Simulation summary

When tetragonal Zr4Co3NiSi4 (I-42m, #121) (+1.5% biaxial strain in the (001) plane) is calculated with SCAN+rVV10, the net moment is 0.2 μB per atom.
We ran r²SCAN+rVV10 on triclinic KTcBr6Cl (P1, #1) and found that its net moment is 0.0 μB per atom.
When cubic RaO (Fm-3m, #225) is calculated with r2SCAN, the net moment is 0.0 μB per atom.
When HfFe4Au (F-43m) is calculated with HISS, the net moment is 1.8 μB per atom.
When EuGeBr4 (C2) is calculated with r²SCAN+rVV10, the net moment is 1.2 μB per atom.
We ran LDA on CaC2-type GdC2 (remark: in its own antiferromagnetic order) and found that its net moment is 0.0 μB per atom.
We ran r2SCAN on tetragonal CePd2Ge2 (I4/mmm, #139) and found that its net moment is 0.0 μB per atom.
We ran r²SCAN+U on monoclinic Fe2TiO5 (C2, #5) and found that its net moment is 0.0 μB per atom.